Calculated properties

CuCl in Fm-3m
functional: B3LYP
volume of the conventional unit cell: 145.8 Å³
number of formula units Z: 4
volume per atom: 18.23 Å³

double perovskite Ba2NiO6W
functional: MACE-MPA-0 (machine-learned potential)
volume of the conventional unit cell (40 atoms): 552.2 Å³
volume per atom: 13.81 Å³

IrSn4Ti in P4/nbm, tetragonal
functional: PBEsol
volume of the conventional unit cell (12 atoms): 245.2 Å³

Cs2Pt3Te4 in Fmmm, orthorhombic
functional: PBEsol
volume of the conventional unit cell: 1186 Å³
number of formula units Z: 4
volume per atom: 32.93 Å³

InGa2PAs2 in I-4m2
functional: optB88-vdW
volume of the conventional unit cell: 298.8 Å³
number of atoms in the cell: 12
volume per atom: 24.90 Å³

O6OsPb2Zn in I4/m, tetragonal
functional: r2SCAN
volume of the conventional unit cell (20 atoms): 252.2 Å³

AgPd2Sn in P4mm, tetragonal
functional: r2SCAN
volume of the conventional unit cell: 69.66 Å³
number of atoms in the cell: 4

LuHBr in R-3m
functional: rVV10
volume of the conventional unit cell (hexagonal axes): 342.6 Å³
number of formula units Z: 6

BaMnNd2S5 in I4/mcm, tetragonal
functional: PBE
volume of the conventional unit cell: 855.4 Å³
number of formula units Z: 4

Ce2HfLi3S6 in C2/m, monoclinic
functional: r2SCAN
volume of the conventional unit cell (Z = 2): 501.6 Å³

PbSc2Te in P-6m2, hexagonal
functional: r²SCAN+rVV10
volume of the conventional unit cell: 105.4 Å³
number of formula units Z: 1

Br3CoCs in P63/mmc, hexagonal
functional: r²SCAN+rVV10
volume of the conventional unit cell (Z = 2): 300.9 Å³
volume per atom: 30.09 Å³

Nb3RhSe6 in P6322, hexagonal
functional: r2SCAN
volume of the conventional unit cell (20 atoms): 398.4 Å³

CsAgCl2 in P3121
functional: r²SCAN+rVV10
volume of the conventional unit cell: 414.6 Å³
number of formula units Z: 3

P4Sc3Y in Cmmm, orthorhombic
functional: r2SCAN
volume of the conventional unit cell: 317.6 Å³
number of atoms in the cell: 16

Na2AgF3 in P-3m1
functional: WC
volume of the conventional unit cell (6 atoms): 79.06 Å³